DFT results

[r2SCAN+rVV10 with HSE06 band edges] AgIn3P2Se2 [P-4m2], Ag-on-In antisite defect, site 1d at 0 0 0.5, in the growth that favours it most (remark: further charges may be stable): defect formation energy ΔH_D,q (q = -2, E_F = E_V) = 2.66 eV
[r2SCAN with HSE06 band edges] cubic scandium sesquioxide, Ru interstitial, in the growth that favours it most (remark: further charges may be stable): defect formation energy ΔH_D,q (q = +4, E_F = E_V) = -4.05 eV, defect formation energy ΔH_D,q (q = +3, E_F = E_V) = -3.48 eV, defect formation energy ΔH_D,q (q = 0, E_F = E_V) = 6.30 eV
[r2SCAN+rVV10 with HSE06 band edges] AgBi2Se3Cl [P2_1/m], Cl-site vacancy, in the growth that favours it most: defect formation energy ΔH_D,q (q = +1, E_F = E_V) = 0.11 eV, defect formation energy ΔH_D,q (q = 0, E_F = E_V) = 1.21 eV, defect formation energy ΔH_D,q (q = -1, E_F = E_V) = 2.32 eV
[r2SCAN+rVV10 with HSE06 band edges] calcium cadmium tin selenide CaCdSn2Se4 [P2/m], Cr dopant on a Cd site, in the growth that favours it most (remark: further charges may be stable): defect formation energy ΔH_D,q (q = +2, E_F = E_V) = 0.62 eV, defect formation energy ΔH_D,q (q = +1, E_F = E_V) = 0.12 eV
[r2SCAN+rVV10 with HSE06 band edges] ordered CdSe0.2S0.8 [R3m], H interstitial, in the growth that favours it most: defect formation energy ΔH_D,q (q = +1, E_F = E_V) = 0.50 eV, defect formation energy ΔH_D,q (q = -1, E_F = E_V) = 3.67 eV
[r2SCAN+rVV10 with HSE06 band edges] 1T-zirconium disulphide [P-3m1], N dopant on a S site, in the growth that favours it most: defect formation energy ΔH_D,q (q = +1, E_F = E_V) = 2.17 eV, defect formation energy ΔH_D,q (q = 0, E_F = E_V) = 2.00 eV, defect formation energy ΔH_D,q (q = -1, E_F = E_V) = 2.03 eV
[r2SCAN+rVV10 with HSE06 band edges] GaAlSb2 [I-42d], C on Sb's site, in the growth that favours it most: defect formation energy ΔH_D,q (q = 0, E_F = E_V) = 2.48 eV, defect formation energy ΔH_D,q (q = -1, E_F = E_V) = 2.50 eV
[r2SCAN with HSE06 band edges] DyMoO4Cl [C2/m], Dy-site vacancy, in the growth that favours it most: defect formation energy ΔH_D,q (q = +1, E_F = E_V) = 5.51 eV, defect formation energy ΔH_D,q (q = 0, E_F = E_V) = 6.63 eV, defect formation energy ΔH_D,q (q = -1, E_F = E_V) = 6.70 eV, defect formation energy ΔH_D,q (q = -2, E_F = E_V) = 8.58 eV, defect formation energy ΔH_D,q (q = -3, E_F = E_V) = 10.85 eV
[r2SCAN+rVV10 with HSE06 band edges] AgP15 [P-1], Si on P's site, site 2i at 0.37 0.55 0.63, in the growth that favours it most: defect formation energy ΔH_D,q (q = +1, E_F = E_V) = 1.30 eV, defect formation energy ΔH_D,q (q = 0, E_F = E_V) = 1.04 eV, defect formation energy ΔH_D,q (q = -1, E_F = E_V) = 1.78 eV
[r2SCAN with HSE06 band edges] Sr2CuGaO3S [P4/nmm], Si on Ga's site, in the growth that favours it most: defect formation energy ΔH_D,q (q = +1, E_F = E_V) = 1.45 eV, defect formation energy ΔH_D,q (q = 0, E_F = E_V) = 3.49 eV
[r2SCAN with HSE06 band edges] calcium copper sulfide CaCu2S2 [P-3m1], S-site vacancy, in the growth that favours it most: defect formation energy ΔH_D,q (q = +2, E_F = E_V) = 1.80 eV, defect formation energy ΔH_D,q (q = 0, E_F = E_V) = 2.84 eV, defect formation energy ΔH_D,q (q = -1, E_F = E_V) = 4.97 eV, defect formation energy ΔH_D,q (q = -2, E_F = E_V) = 7.33 eV, defect formation energy ΔH_D,q (q = -3, E_F = E_V) = 10.33 eV
[r2SCAN+rVV10 with HSE06 band edges] cubic antiperovskite Sr3BiN, H interstitial, in the growth that favours it most: defect formation energy ΔH_D,q (q = +1, E_F = E_V) = -0.35 eV, defect formation energy ΔH_D,q (q = 0, E_F = E_V) = 0.57 eV, defect formation energy ΔH_D,q (q = -1, E_F = E_V) = 1.77 eV
[r2SCAN with HSE06 band edges] anatase titanium(IV) oxide, Ti-site vacancy, in the growth that favours it most (remark: further charges may be stable): defect formation energy ΔH_D,q (q = -2, E_F = E_V) = 9.86 eV, defect formation energy ΔH_D,q (q = -4, E_F = E_V) = 12.50 eV
[r2SCAN+rVV10 with HSE06 band edges] TlGeS2 [Pnma], Ge-site vacancy, site 4c at 0.41 0.25 0.04, in the growth that favours it most (remark: further charges may be stable): defect formation energy ΔH_D,q (q = +2, E_F = E_V) = 0.74 eV, defect formation energy ΔH_D,q (q = +1, E_F = E_V) = 1.83 eV, defect formation energy ΔH_D,q (q = 0, E_F = E_V) = 2.14 eV, defect formation energy ΔH_D,q (q = -2, E_F = E_V) = 2.79 eV
[r2SCAN with HSE06 band edges] beta-Cs2I4O11, Sr dopant on a Cs site, site 4e at 0.37 0.25 0.43, in equilibrium with the phases into which the crystal would decompose: defect formation energy ΔH_D,q (q = +1, E_F = E_V) = -0.23 eV, defect formation energy ΔH_D,q (q = 0, E_F = E_V) = 2.88 eV, defect formation energy ΔH_D,q (q = -1, E_F = E_V) = 5.08 eV
[r2SCAN with HSE06 band edges] Ag2GaBS4 [I-4], Ga-site vacancy, in the growth that favours it most: defect formation energy ΔH_D,q (q = +1, E_F = E_V) = 1.03 eV, defect formation energy ΔH_D,q (q = -1, E_F = E_V) = 2.80 eV, defect formation energy ΔH_D,q (q = -3, E_F = E_V) = 5.53 eV